We ran DFT-r2SCAN on Sc3Ti intermetallic in Pmm2 and found that its E_f is 0.08 eV atom⁻¹.
When YZr3Zn8 intermetallic in P3m1 is calculated with DFT-r2SCAN, the main component Vzz of the EFG tensor at Y is 0.90 ×10²¹ V/m² and the EFG asymmetry (Y) is 0.00.
When Cr3Al4Ga4 intermetallic in Cm is calculated with PBEsol+DMFT, the largest persistent d-electron local moment in the paramagnet is 1.054 μ_B, the max. d-shell μ_inst is 2.204 μ_B and the mass enhancement m*/m is 1.754.
We ran optPBE-vdW on the strontium copper selenide SrCu2Se2 in I4/mmm and found that its cell volume per atom is 20.8 Å^3/atom.